Simulation summary

## (110)-oriented Pt5Co3 surface [Cmmm], top layer CoPt, then CoPt and CoPt and, on the other side, top layer 2 Pt, then CoPt
r2SCAN results
average surface formation energy: 2.12 J/m²
mean surface stress (f_xx + f_yy)/2 (tension positive): 2.1 N/m

## SrRuTeO6 [P312], -1.5% biaxial strain in the (0001) plane
r2SCAN results
cell volume per atom: 14.0 A^3/atom